{"formula": "Sn2Pb3Si3", "sg": "Pm", "xc": "PET-OMAD-S (machine-learned potential)", "remark": "doubtful: it relaxed to a cell whose proportions differ from the given one's by over 8%", "unit-cell volume (Z = 1) [Å³]": 243.8}
{"formula": "Y2PbC", "sg": "P63/mmc", "xc": "MS0", "cell volume [Å³]": 182.9, "number of atoms in the cell": 8}
{"formula": "BaNd2ZnO5", "sg": "I4/mcm", "xc": "B3LYP", "unit cell volume [Å³]": 548.3, "number of formula units Z": 4}
{"formula": "Be2SiON2", "sg": "I-4m2", "xc": "r2SCAN", "volume of the unit cell [Å³]": 93.96, "number of formula units Z": 2}
{"formula": "Hf2TaSe4Te2", "sg": "C2/m", "xc": "r2SCAN+D3(BJ)", "unit cell volume [Å³]": 473.3, "number of formula units Z": 2}
{"formula": "AgAlS2", "sg": "R-3m", "xc": "r2SCAN+rVV10", "unit cell volume (hexagonal axes) [Å³]": 232.8, "number of formula units Z": 3}
{"formula": "NbWGe2Si2", "sg": "Cmmm", "xc": "LAK", "unit-cell volume [Å³]": 181.1, "number of formula units Z": 2}
{"formula": "BaSbO3", "sg": "C2/m", "xc": "PBEsol", "unit cell volume [Å³]": 301.2, "number of formula units Z": 4}
{"formula": "L12 NbCo3", "sg": "Pm-3m", "xc": "N12", "unit cell volume (4 atoms) [Å³]": 46.33}
{"formula": "L10 CoNi", "sg": "P4/mmm", "xc": "PBEsol", "unit cell volume [Å³]": 20.74, "number of atoms in the cell": 2}
{"formula": "NbO2F", "sg": "Imma", "xc": "r2SCAN", "volume of the conventional unit cell [Å³]": 231.8, "number of atoms in the cell": 16}
{"formula": "RbLaTl2I6", "sg": "R3", "xc": "revM06", "remark": "doubtful: it relaxed to a cell whose proportions differ from the given one's by over 8%", "cell volume V (hexagonal axes, Z = 3) [Å³]": 1508}
{"formula": "LuTa2Ru3", "sg": "P4/mmm", "xc": "LAK", "volume of the unit cell (6 atoms) [Å³]": 103.2}
{"formula": "Nb2AsP", "sg": "R3m", "xc": "PBEsol", "conventional cell volume (hexagonal axes) [Å³]": 199.5, "number of formula units Z": 3, "volume per atom [Å³]": 16.63}
{"formula": "SrLaCu4", "sg": "Pmmm", "xc": "r2SCAN", "cell volume V [Å³]": 127.8, "number of formula units Z": 1}
{"formula": "Ba2TaO4", "sg": "I4/mmm", "xc": "r2SCAN", "conventional cell volume (14 atoms) [Å³]": 224.1}